Computed values

According to r²SCAN+rVV10 with HSE06 band edges, rhombohedral ZnCO3(10-14) deposited on chalcopyrite CuBS2(110) has a VBO (ZnCO3 relative to CuBS2) of -2.59 eV and a CBO (ZnCO3 relative to CuBS2) of 0.511 eV.

At the r²SCAN+rVV10 with HSE06 band edges level, tetragonal BaS3(001) deposited on rock-salt MgO(100) shows a VBO (BaS3 relative to MgO) of -0.454 eV and a CBO (BaS3 relative to MgO) of -4.70 eV.

According to r²SCAN+rVV10 with HSE06 band edges, hexagonal WS2(0001) deposited on hexagonal CdSe(10-10) has a VBO (WS2 relative to CdSe) of 0.52 eV and a CBO (WS2 relative to CdSe) of 0.57 eV.

At the r²SCAN+rVV10 with HSE06 band edges level, orthorhombic BaZnOS(110) deposited on tetragonal ScVO4(100) shows a VBO (BaZnOS relative to ScVO4) of 2.68 eV and a CBO (BaZnOS relative to ScVO4) of 1.92 eV.

According to r²SCAN+rVV10 with HSE06 band edges, rock-salt CdO(100) deposited on cubic GaN(110) has a VBO (CdO relative to GaN) of -0.53 eV and a CBO (CdO relative to GaN) of -2.66 eV.

According to r²SCAN+rVV10 with HSE06 band edges, rhombohedral NaHoS2(10-14) deposited on monoclinic TaON(111) (remark: 4f levels left out) has a VBO (NaHoS2 relative to TaON) of 1.01 eV and a CBO (NaHoS2 relative to TaON) of 1.04 eV.

According to r²SCAN+rVV10 with HSE06 band edges, layered LiNbO2(0001) deposited on tetragonal MgF2(100) has a VBO (LiNbO2 relative to MgF2) of 9.05 eV and a CBO (LiNbO2 relative to MgF2) of 1.77 eV.

At the r²SCAN+rVV10 with HSE06 band edges level, cubic Rb2Se(110) deposited on cubic AlAs(110) shows a VBO (Rb2Se relative to AlAs) of -1.11 eV and a CBO (Rb2Se relative to AlAs) of -0.463 eV.

According to r²SCAN+rVV10 with HSE06 band edges, tetragonal CuAlS2(101) deposited on α-SrTa2O6(100) has a VBO (CuAlS2 relative to SrTa2O6) of 3.64 eV and a CBO (CuAlS2 relative to SrTa2O6) of 1.98 eV.

At the HSE06 level, F-43m AlAs(110) on P-4m2 AlInP2(112) [zincblende (110)] (remark: not checked against measurements) shows a VBO (AlAs relative to AlInP2) of 0.14 eV and a CBO (AlAs relative to AlInP2) of -0.06 eV.

According to r²SCAN+rVV10 with HSE06 band edges, tetragonal La2O2Te(101) deposited on cubic Ge(111) has a VBO (La2O2Te relative to Ge) of 0.00804 eV and a CBO (La2O2Te relative to Ge) of 1.95 eV.

At the r²SCAN+rVV10 with HSE06 band edges level, Fm-3m SrS(100) on Fm-3m LaP(100) shows a VBO (SrS relative to LaP) of -1.97 eV and a CBO (SrS relative to LaP) of 1.37 eV.